DFT results

1. barium calcium tungstate (I4/m, no. 87), neutral vacancy on the Ba sublattice, 40-atom cell: PBEsol net spin moment of the cell 2 μB, largest spin moment on one atom 0.122 μB
2. WMo3Te8 (Pmm2, no. 25), neutral vacancy on the Mo sublattice (site 2 of 3), 24-atom cell: r²SCAN (remark: doubtful: the moment doesn't fit the electron count, so bands are partly filled on this k-mesh) net spin moment of the cell 0.744 μB, largest spin moment on one atom 0.240 μB
3. perovskite potassium nickel trifluoride, Tl-on-K substitution, 1 in 6: r²SCAN net spin moment of the cell 0.000 μB, largest spin moment on one atom 1.706 μB
4. Ba2F2BrCl (P4mm), neutral H interstitial, 24-atom cell: r²SCAN net spin moment of the cell 1 μB, largest spin moment on one atom 0.341 μB
5. SiGe (P-6m2), Mn substituting for Si, 1 in 18: r²SCAN net spin moment of the cell 3.007 μB, largest spin moment on one atom 3.593 μB
6. K4Ta2Sb2O11N (Pm, no. 6), far pair: PBEsol net spin moment of the cell 2 μB, largest spin moment on one atom 0.567 μB
7. V2SbTeS (P21/m), Fe substituting for V (6-fold site), 25% Fe: PBEsol (remark: doubtful) net spin moment of the cell 1.769 μB, largest spin moment on one atom 0.925 μB
8. LaBr2Cl (Pm, no. 6), Ca-on-La substitution (next to 7 Br and 2 Cl), 25% Ca: PBEsol (remark: doubtful: the moment doesn't fit the electron count, so bands are partly filled on this k-mesh) net spin moment of the cell 0.879 μB, largest spin moment on one atom 0.218 μB